* tetragonal GaPSe4 (P-42c): optB88-vdW volume of the unit cell 343.6 Å³, number of formula units Z 2
* tetragonal Li2TlICl2 (I-42m): rMS-RPBEl volume of the unit cell 706.1 Å³, number of formula units Z 4
* monoclinic PtAgCu2 (P2): MACE-MPA-0 (machine-learned potential) volume of the unit cell 115.8 Å³, number of atoms in the cell 8
* Zr2Sn3S4Se6 (P3m1): r2SCAN+D3(BJ) volume of the unit cell 371.1 Å³, number of formula units Z 1
* monoclinic CsMoO(P2O7) (P21/c): r2SCAN+U volume of the unit cell (Z = 4) 740.2 Å³, volume per atom 15.42 Å³
* tetragonal BaSi2S5 (P-421c): r2SCAN volume of the unit cell 1017 Å³, number of formula units Z 4
* orthorhombic LiHf2ZrRu2Ir3Al2Si (Imm2): r2SCAN volume of the unit cell (Z = 2) 363.6 Å³
* orthorhombic Li2BaGe (Pmmn): r2SCAN volume of the unit cell (8 atoms) 200.4 Å³, volume per atom 25.05 Å³
* rhombohedral CuZn5Ga4 (R-3m): PBEsol volume of the unit cell (hexagonal axes) 452.7 Å³, number of formula units Z 3
* MnPdAs2O7 (C2/c): PBE+U volume of the unit cell (44 atoms) 671.4 Å³, volume per atom 15.26 Å³
* triclinic Nd2MoO4(SeO3)2 (P-1): r2SCAN volume of the unit cell (Z = 2) 438.6 Å³, volume per atom 14.62 Å³
* Ti4Hg2SiC2 (P63/mmc): r2SCAN volume of the unit cell 263.5 Å³, number of formula units Z 2
* tetragonal CaY2Ru (P4/mmm): PET-OMat-S (machine-learned potential) volume of the unit cell 113.3 Å³, number of atoms in the cell 4
* TiMoCN (R3m): SevenNet-l3i5 (machine-learned potential) volume of the unit cell (hexagonal axes) 122.5 Å³, number of atoms in the cell 12
* SnGe5N8 (Pm): PBEsol volume of the unit cell 182.2 Å³, number of atoms in the cell 14, volume per atom 13.02 Å³
* monoclinic NbVC (C2/m): PBEsol volume of the unit cell 148.2 Å³, number of formula units Z 4
* KGaGeO4 (P63): MACE-MPA-0+D3(BJ) (machine-learned potential) volume of the unit cell 226.8 Å³, number of formula units Z 2
* BaSe3 (P-421m): PBEsol volume of the unit cell (8 atoms) 215.5 Å³
* cubic Co12Ni10GeB6 (Fm-3m): r2SCAN volume of the unit cell 1125 Å³, number of formula units Z 4
* rhombohedral ScBi2FeO6 (R3): PBEsol (remark: not the ground state) volume of the unit cell (hexagonal axes, 30 atoms) 387.7 Å³
* tetragonal Nb2PtCu (P4/mmm): SevenNet-l3i5 (machine-learned potential) volume of the unit cell (Z = 1) 64.89 Å³
* rhombohedral MnFe2Ni (R-3m): HSE06 volume of the unit cell (hexagonal axes, Z = 3) 158.4 Å³
* rhombohedral Pb2ZrSnO6 (R3m): MACE-MPA-0 (machine-learned potential) volume of the unit cell (hexagonal axes, 30 atoms) 444.0 Å³
* monoclinic Zr2Nb2C3 (C2/m): r2SCAN volume of the unit cell (14 atoms) 193.3 Å³
* tetragonal Cu12Al3Si (P4/mmm): r2SCAN volume of the unit cell (16 atoms) 190.7 Å³
* Mg2SiGeP4 (I-4): r2SCAN volume of the unit cell 342.0 Å³, number of formula units Z 2
* VSi5C6 (P3m1): PET-OMat-S (machine-learned potential) volume of the unit cell (12 atoms) 128.2 Å³
* trigonal CsLiSnCl6 (P312): r2SCAN volume of the unit cell 291.1 Å³, number of formula units Z 1, volume per atom 32.34 Å³
* monoclinic Ga2AlBN4 (Pm): rSCAN volume of the unit cell 78.29 Å³, number of atoms in the cell 8
* monoclinic Au2CdSiS3Te (Cm): PET-MAD-S 1.6 (machine-learned potential) volume of the unit cell 381.9 Å³, number of atoms in the cell 16
* tetragonal LaCoIrGe2 (I-4m2): PBEsol volume of the unit cell 175.1 Å³, number of atoms in the cell 10, volume per atom 17.51 Å³
* trigonal ZnVF6 (P312): PBEsol volume of the unit cell (8 atoms) 93.33 Å³